DFT results

Compound	Symmetry	System	Method	Remark	Result
cubic Mg$_3$ZnTe$_4$	P$\bar{4}$3m	Va$_\text{Te}$	r²SCAN+rVV10 with HSE06 band edges	-	zero-phonon line for hole capture in charge state +1 1.49 eV; E$_{rel}$ (h⁺ capture at q = +1) 1.13 eV; average vibrational quantum for hole capture by a center of charge +1 18 meV; lower bound on the Huang–Rhys factor S for hole capture in charge state +1 63.7; classical barrier ΔE$_b$ for non-radiative hole capture in the +1 charge state 0.03 eV
C-type Dy$_2$O$_3$	-	F$_\text{O}$	DD-RSH-CAM	further charges may be stable	zero-phonon line for hole capture in charge state 0 6.00 eV; E$_{rel}$ (h⁺ capture at q = 0) 1.29 eV; average vibrational quantum for hole capture by a center of charge 0 49 meV; lower bound on the Huang–Rhys factor S for hole capture in charge state 0 26.2; classical barrier ΔE$_b$ for non-radiative hole capture in the 0 charge state 4.31 eV; PL peak position for radiative hole capture by the 0 charge state 4.71 eV
K2NiF4-type Ca$_2$SiO$_4$	-	N$_\text{O}$, site 4c at 0 0.5 0	r²SCAN with HSE06 band edges	-	E$_{ZPL}$ (electron capture, initial charge 0) 3.84 eV
tetragonal BaMoO$_4$	-	Va$_\text{Mo}$	r²SCAN with HSE06 band edges	-	zero-phonon line for hole capture in charge state 0 3.13 eV; E$_{rel}$ (h⁺ capture at q = 0) 1.60 eV; PL peak position for radiative hole capture by the 0 charge state 1.53 eV; luminescence band width at 300 K for capture of a hole by the defect with charge 0 0.82 eV
rhombohedral Zn$_2$TeSe	R3m	Va$_\text{Se}$	r²SCAN+rVV10 with HSE06 band edges	-	zero-phonon line for hole capture in charge state +1 1.04 eV; average vibrational quantum for hole capture by a center of charge +1 12 meV; classical barrier ΔE$_b$ for non-radiative hole capture in the +1 charge state 0.00 eV
Ba2CaC6O6N6	R-3	N vacancy	r²SCAN with HSE06 band edges	further charges may be stable	zero-phonon line for hole capture in charge state 0 3.11 eV; E$_{rel}$ (h⁺ capture at q = 0) 1.03 eV; average vibrational quantum for hole capture by a center of charge 0 131 meV; classical barrier ΔE$_b$ for non-radiative hole capture in the 0 charge state 1.05 eV; PL peak position for radiative hole capture by the 0 charge state 2.08 eV; luminescence band width at 300 K for capture of a hole by the defect with charge 0 0.87 eV
tetragonal Be$_4$Te$_3$Se	P$\bar{4}$m2	Va$_\text{Se}$	r²SCAN with HSE06 band edges	-	zero-phonon line for hole capture in charge state +1 1.36 eV; E$_{rel}$ (h⁺ capture at q = +1) 0.48 eV; average vibrational quantum for hole capture by a center of charge +1 38 meV; lower bound on the Huang–Rhys factor S for hole capture in charge state +1 12.8; classical barrier ΔE$_b$ for non-radiative hole capture in the +1 charge state 0.39 eV; PL peak position for radiative hole capture by the +1 charge state 0.87 eV
wurtzite AlSb	P63mc	Al on Sb's site	r²SCAN+rVV10 with HSE06 band edges	further charges may be stable	zero-phonon line for hole capture in charge state -2 0.84 eV; E$_{rel}$ (h⁺ capture at q = -2) 0.15 eV; average vibrational quantum for hole capture by a center of charge -2 32 meV; lower bound on the Huang–Rhys factor S for hole capture in charge state -2 4.7; classical barrier ΔE$_b$ for non-radiative hole capture in the -2 charge state 0.82 eV; PL peak position for radiative hole capture by the -2 charge state 0.70 eV